DFT results

At the GGA-PBEsol level, wurtzite beryllium oxide (P6_3mc, hexagonal) shows a unit-cell volume (Z = 2) of 27.55 Å³.

At the r²SCAN level, Ga4Al2N3AsP2 (R3) shows a unit-cell volume (hexagonal axes, 36 atoms) of 562.2 Å³ and a volume per atom of 15.62 Å³.

At the r²SCAN level, K4Cu2SbBi (Amm2, orthorhombic) shows a unit-cell volume (16 atoms) of 532.1 Å³ and a volume per atom of 33.25 Å³.

At the RPBE level, RbTbSe2 (R-3m, rhombohedral) shows a unit-cell volume (hexagonal axes, 12 atoms) of 394.8 Å³.